DFT results

Within GGA-PBE, MnCo₃NiGa₃ (R3̄m, rhombohedral) is found to have a heat of formation of -0.25 eV atom⁻¹.